Simulation summary

PET-OMat, harmonic, on a structure that the potential relaxed and DFT didn't run on GdScReH6 in F-43m, element: H finished: upper-to-lower edge frequency ratio of the lowest phonon band gap (machine-learning potential, 1 if no gap) = 1.38, ZPE (MLIP) = 121.3 meV per atom, vibrational contribution to the entropy at T = 298 K (ML potential) = 164.7 J/(mol K), H phonon band center (MLIP) = 919 1/cm, average spring constant of hydrogen atoms from a machine-learned force field (MLFF) = 67 N/m, MLIP-predicted per-axis RMS thermal displacement of H atoms at 0 K = 0.1678 Å
GGA-PBEsol run on trigonal Ga2NP in P3m1, No. 156 finished: wavenumber of the lowest-lying optical phonon at the Brillouin zone centre (negative if imaginary) = 88.93 1/cm, isotropically averaged linear thermal expansion coefficient (TEC) at room temperature = 6.224 10⁻⁶/K, in-plane (⊥ c) coefficient of linear thermal expansion at room temperature = 7.611 10⁻⁶/K, α_c at room temperature = 3.450 10⁻⁶/K, Gruneisen gamma at room temperature = 0.934, isobaric heat capacity C_p at room temperature = 83.16 J/(mol K)
PET-MAD, harmonic (on a structure that the potential relaxed and DFT didn't) run on monoclinic YNb2N4 in C2/m, No. 12 finished: upper-to-lower edge frequency ratio of the lowest phonon band gap (machine-learning potential, 1 if no gap) = 1.02, ZPE (MLIP) = 63.4 meV per atom, vibrational contribution to the entropy at T = 298 K (ML potential) = 139.3 J/(mol K), lattice specific heat C_v at 298 K (harmonic phonons, ML potential) = 136.5 J/(mol K)
GGA-PBEsol run on wurtzite ZnS, under 2.5 GPa finished: wavenumber of the lowest-lying optical phonon at the Brillouin zone centre (negative if imaginary) = 66.54 1/cm, isotropically averaged linear thermal expansion coefficient (TEC) at room temperature = 4.938 10⁻⁶/K, in-plane (⊥ c) coefficient of linear thermal expansion at room temperature = 5.183 10⁻⁶/K, α_c at room temperature = 4.448 10⁻⁶/K, Gruneisen gamma at room temperature = 0.671, isobaric heat capacity C_p at room temperature = 44.74 J/(mol K); vs experiment: ZnS (phase not stated) at ambient pressure: Grüneisen parameter 0.76 (298 K); ZnS (sphalerite, F-43m) at ambient pressure: heat capacity 45.756 J/(mol K) (single crystal, 298 K); ZnS (wurtzite 2H, P63mc) at ambient pressure: linear thermal expansion coefficient 6.2 10⁻⁶/K (298 K, average coefficient)
a learned potential, harmonic, on a structure that the potential relaxed and DFT didn't run on trigonal RbAu3S2 in P-3m1, No. 164, element: Rb finished: upper-to-lower edge frequency ratio of the lowest phonon band gap (machine-learning potential, 1 if no gap) = 2.53, ZPE (MLIP) = 26.3 meV per atom, vibrational contribution to the entropy at T = 298 K (ML potential) = 273.0 J/(mol K), Rb phonon band center (MLIP) = 57 1/cm, MLIP-predicted per-axis RMS thermal displacement of Rb atoms at 298 K = 0.183 Å
PET-OMAD-S (machine-learned potential) run on hcp Hf in P63/mmc finished: isotropically averaged linear thermal expansion coefficient (TEC) at room temperature = 7.997 10⁻⁶/K, Gruneisen gamma at room temperature = 1.214, isobaric heat capacity C_p at room temperature = 24.70 J/(mol K), entropy at 298.15 K = 45.81 J/(mol K); vs experiment: linear thermal expansion coefficient 6 10⁻⁶/K (hexagonal), Grüneisen parameter 0.98, heat capacity 26.2 J/(mol K), standard entropy 43.56 J/(mol K) (hcp, 298.15 K)
PET-MAD, harmonic, on a structure that the potential relaxed and DFT didn't run on monoclinic Lu2SnTe4 in C2/c, No. 15 finished: upper-to-lower edge frequency ratio of the lowest phonon band gap (machine-learning potential, 1 if no gap) = 1, ZPE (MLIP) = 16.9 meV per atom, vibrational contribution to the entropy at T = 298 K (ML potential) = 336.0 J/(mol K)
r²SCAN, harmonic, at constant volume run on hexagonal BaSn5 in P6/mmm, No. 191 finished: harmonic heat capacity C_V at 298 K (r2SCAN) = 147.6 J/(mol K)
a learned potential, harmonic, at constant volume, on a structure that the potential relaxed and DFT didn't run on monoclinic Sb2SiO5 in P21/c, No. 14 finished: lattice specific heat C_v at 298 K (harmonic phonons, ML potential) = 140.8 J/(mol K)
PBEsol, harmonic run on tetragonal SrRhPb3 in I4mm, No. 107, element: Sr finished: upper bound over lower bound of the lowest phononic bandgap from DFT-PBEsol (taken as 1 without a gap) = 1.06, zero-point vibrational energy calculated with PBEsol = 16.6 meV per atom, harmonic lattice entropy at 298 K from PBEsol phonons = 251.0 J/(mol K), isochoric heat capacity at T = 298 K from harmonic lattice dynamics (DFT-PBEsol) = 122.5 J/(mol K), normalized first moment of the Sr partial phonon DOS (PBEsol) = 74 1/cm, DFT-PBEsol per-axis ⟨u²⟩^(1/2) of Sr at T = 298 K = 0.156 Å
GGA-PBEsol run on wurtzite BAs in P63mc finished: entropy at 298.15 K = 31.74 J/(mol K); vs experiment: BAs (F-43m): standard entropy 31.5 J/(mol K) (298 K)
GGA-PBEsol run on CsRb2Cl3 in P-3m1 finished: ε_∞ (isotropic average) = 2.825, isotropically averaged linear thermal expansion coefficient (TEC) at room temperature = 51.56 10⁻⁶/K, Gruneisen gamma at room temperature = 2.292, isobaric heat capacity C_p at room temperature = 162.90 J/(mol K), entropy at 298.15 K = 294.06 J/(mol K), n_avg (long-wavelength limit, mean over directions) = 1.681
self-consistent phonons (a learned potential corrected by r²SCAN+rVV10, on DFT's structure as the potential relaxed it when warm) run on tetragonal CsAgCl2 in P4/mbm, No. 127, temperature: 300 finished: SCPH phonon entropy S_ph(300 K) from an ML potential with an r²SCAN correction = 194.4 J/(mol K)
PET-OMAD-S (machine-learned potential) run on α-quartz BeF2 in P3121 finished: entropy at 298.15 K = 54.66 J/(mol K); vs experiment: standard entropy 53.35 J/(mol K) (quartz type, 298 K)
PBEsol, quasi-harmonic to first order, at constant pressure, with the electrons' part, if any run on orthorhombic Ni3Si6As2P7 in Imm2, No. 44 finished: molar heat capacity C_p at room temperature using the PBEsol functional = 380 J/(mol K)
GGA-PBEsol run on KMgP in P4/nmm finished: isotropically averaged linear thermal expansion coefficient (TEC) at room temperature = 19.61 10⁻⁶/K, Gruneisen gamma at room temperature = 1.203, isobaric heat capacity C_p at room temperature = 70.59 J/(mol K), entropy at 298.15 K = 92.19 J/(mol K)
PET-MAD, anharmonic (SCPH), on a structure that the potential relaxed and DFT didn't run on orthorhombic KB2F7 in Pca21, No. 29, temperature: 77 finished: F_vib(77 K, SCPH, MLIP) = 78.4 meV per atom, SCPH vibrational entropy S_vib at 77 K (MLIP) = 74 J/(mol K)
GGA-PBEsol run on cubic PdRh3 in Pm-3m, No. 221 finished: isotropically averaged linear thermal expansion coefficient (TEC) at room temperature = 8.539 10⁻⁶/K, Gruneisen gamma at room temperature = 2.322, isobaric heat capacity C_p at room temperature = 100.80 J/(mol K), entropy at 298.15 K = 130.68 J/(mol K)
self-consistent phonons (a learned potential corrected by r²SCAN, on DFT's structure as the potential relaxed it when warm) run on orthorhombic LiGaGeO4 in Imma, No. 74, temperature: 300 finished: vibrational contribution to the free energy at room temperature by SCPH with an interatomic potential corrected to the r2SCAN level = 60.7 meV per atom, SCPH phonon entropy S_ph(300 K) from an ML potential with an r²SCAN correction = 98.0 J/(mol K), lowest temperature of dynamical stability from SCPH with an r2SCAN-corrected MLIP = 0.0 K
a learned potential, harmonic, at constant volume, on a structure that the potential relaxed and DFT didn't run on cubic PdCuH in P213, No. 198, element: H finished: lattice specific heat C_v at 298 K (harmonic phonons, ML potential) = 59.4 J/(mol K)
PBEsol, harmonic run on Pt2TiGa in P63/mmc, element: Ga finished: upper bound over lower bound of the lowest phononic bandgap from DFT-PBEsol (taken as 1 without a gap) = 1.04, zero-point vibrational energy calculated with PBEsol = 28.5 meV per atom, harmonic lattice entropy at 298 K from PBEsol phonons = 142.8 J/(mol K), isochoric heat capacity at T = 298 K from harmonic lattice dynamics (DFT-PBEsol) = 94.8 J/(mol K), normalized first moment of the Ga partial phonon DOS (PBEsol) = 179 1/cm, DFT-PBEsol per-axis ⟨u²⟩^(1/2) of Ga at T = 298 K = 0.092 Å
PET-OMAD-S (machine-learned potential) run on cubic ordered LiBr0.25Cl0.75 in Pm-3m, No. 221 finished: isotropically averaged linear thermal expansion coefficient (TEC) at room temperature = 38.74 10⁻⁶/K, Gruneisen gamma at room temperature = 1.749, isobaric heat capacity C_p at room temperature = 49.26 J/(mol K), entropy at 298.15 K = 64.02 J/(mol K)
PET-OMAD-S (machine-learned potential) run on NaZnP in P4/nmm finished: entropy at 298.15 K = 97.26 J/(mol K)
PET-OMAD-S (machine-learned potential) run on calcite-type MgCO3 finished: isotropically averaged linear thermal expansion coefficient (TEC) at room temperature = 9.526 10⁻⁶/K, Gruneisen gamma at room temperature = 1.135, isobaric heat capacity C_p at room temperature = 76.30 J/(mol K), entropy at 298.15 K = 65.25 J/(mol K); vs experiment: linear thermal expansion coefficient 11 10⁻⁶/K (calcite type, mean, one-third of volume expansion), Grüneisen parameter 1.4 (magnesite, macroscopic thermodynamic value), heat capacity 75.52 J/(mol K) (298 K), standard entropy 66 J/(mol K) (298 K)
GGA-PBEsol run on tetragonal WCu in P4/nmm, No. 129 finished: wavenumber of the lowest-lying optical phonon at the Brillouin zone centre (negative if imaginary) = 84.06 1/cm, isotropically averaged linear thermal expansion coefficient (TEC) at room temperature = 8.351 10⁻⁶/K, in-plane (⊥ c) coefficient of linear thermal expansion at room temperature = 4.599 10⁻⁶/K, α_c at room temperature = 15.86 10⁻⁶/K, Gruneisen gamma at room temperature = 1.960, isobaric heat capacity C_p at room temperature = 49.12 J/(mol K)
a learned potential, harmonic, at constant volume, on a structure that the potential relaxed and DFT didn't run on monoclinic CsNi2Sb2 in C2/m, No. 12 finished: lattice specific heat C_v at 298 K (harmonic phonons, ML potential) = 119.5 J/(mol K)
PBEsol, harmonic, at constant volume run on rhombohedral Li2Zr(CN2)3 in R-3c, No. 167 finished: isochoric heat capacity at T = 298 K from harmonic lattice dynamics (DFT-PBEsol) = 203 J/(mol K)
GGA-PBEsol run on tetragonal PtHg2 in P4/mmm, No. 123 finished: entropy at 298.15 K = 151.50 J/(mol K)
GGA-PBEsol run on cubic MoSTe in F-43m, No. 216 finished: wavenumber of the lowest-lying optical phonon at the Brillouin zone centre (negative if imaginary) = 84.64 1/cm, isotropically averaged linear thermal expansion coefficient (TEC) at room temperature = 8.595 10⁻⁶/K, Gruneisen gamma at room temperature = 0.913, isobaric heat capacity C_p at room temperature = 69.78 J/(mol K), entropy at 298.15 K = 97.35 J/(mol K)
PBEsol, quasi-harmonic to first order, at constant pressure run on Hf4In3 in P6/mmm finished: molar heat capacity C_p at room temperature using the PBEsol functional = 173.6 J/(mol K)
PET-OMAD-S (machine-learned potential) run on tetragonal Pt5AlP in P4/mmm, No. 123 finished: wavenumber of the lowest-lying optical phonon at the Brillouin zone centre (negative if imaginary) = 66.66 1/cm, isotropically averaged linear thermal expansion coefficient (TEC) at room temperature = 10.40 10⁻⁶/K, Gruneisen gamma at room temperature = 2.726, isobaric heat capacity C_p at room temperature = 168.28 J/(mol K), entropy at 298.15 K = 249.90 J/(mol K)
a learned potential, harmonic, on a structure that the potential relaxed and DFT didn't run on CdSnP2 chalcopyrite finished: upper-to-lower edge frequency ratio of the lowest phonon band gap (machine-learning potential, 1 if no gap) = 1.55, ZPE (MLIP) = 38.5 meV per atom, vibrational contribution to the entropy at T = 298 K (ML potential) = 128.4 J/(mol K); vs experiment: standard entropy 150.7 J/(mol K)